[r2SCAN+rVV10 with HSE06 band edges] CaAgBi [P63mc, No. 186], substitutional O on the Bi site, in the growth that favours it most (remark: further charges may be stable): formation energy with Fermi level in mid gap = 2.76 eV
[r2SCAN with HSE06 band edges] CaCuAs [P63/mmc], interstitial H, in the growth that favours it most: formation energy with Fermi level in mid gap = 0.64 eV
[r2SCAN+rVV10 with HSE06 band edges] InP, substitutional Zn on the In site, in the growth that favours it most: formation energy with Fermi level in mid gap = 0.30 eV
[r2SCAN with HSE06 band edges] stannite Cu2BeSnS4, substitutional Sm on the Cu site, in the growth that favours it most (remark: further charges may be stable): formation energy with Fermi level in mid gap = 2.93 eV
[r2SCAN+rVV10 with HSE06 band edges] RbPaS3 [Pm-3m, No. 221], S self-interstitial, in the growth that favours it most (remark: further charges may be stable): formation energy with Fermi level in mid gap = 0.15 eV
[r2SCAN with HSE06 band edges] CuInSiS4 [I-4, No. 82], substitutional Mg on the Cu site, in the growth that favours it most: formation energy with Fermi level in mid gap = 0.44 eV
[r2SCAN+rVV10 with HSE06 band edges] Ba2BiInS5 [Cmc21, No. 36], vacancy on the S sublattice, site 4a at 0 0.5 0.91, in the growth that favours it most (remark: further charges may be stable): formation energy with Fermi level in mid gap = 1.37 eV